DFT results

Cu3Zn2Ga (space group P2/c) by r2SCAN => magnetic moment 0.00 μB/formula unit
Ga7P7H3Cl3 (space group C2/m) by r2SCAN+rVV10 => total spin moment 0.00 μB per formula unit
Gd3B2N4 (space group Immm) by r2SCAN (remark: the magnetic order is undecided) => net magnetic moment 0.00 μB/formula unit
Fe2CoPt2Ni (space group P4mm) by LDA (remark: another spin order may be lower) => total magnetic moment per formula unit 8.77 μB
Ca2AuZnGe2 (space group Pmc21) by r2SCAN => total magnetic moment 0.00 μB per formula unit
Re2Fe7 (space group P-3m1) by r2SCAN => magnetic moment per formula unit 16.45 μB
Cd4La3GdPd8 (space group R-3m) by PBEsol (remark: another spin order may be lower) => magnetic moment 7.13 μB per formula unit
Ta5Co4P4 (space group I4/m) by r2SCAN => net moment 0.00 μB/formula unit